{"formula": "tetragonal ordered AlSb0.5As0.5(101)", "sg": "I-42d, tetragonal", "case": "outermost layer a half-occupied layer of Al, subsurface As, from the bulk band edges", "xc": "r2SCAN+rVV10", "surface ionization energy [eV]": 5.12}
{"formula": "rhombohedral BeZn3S2Se2(11-20)", "sg": "R3m, rhombohedral", "case": "9.5 Å film", "xc": "r2SCAN+D3(BJ)-ATM", "surface ionization energy [eV]": 6.16}
{"formula": "karrooite (MgTi2O5)", "sg": "Cmcm", "case": "(100) surface, ending in MgTi2O5 over MgTi2O5, from the bulk band edges", "xc": "r2SCAN meta-GGA", "surface ionization energy [eV]": 7.00}
{"formula": "La2MgO4", "sg": "Cmce", "case": "(111) surface, ending in O over La, La, O and O, from the bulk band edges", "xc": "r2SCAN meta-GGA", "surface ionization energy [eV]": 4.32}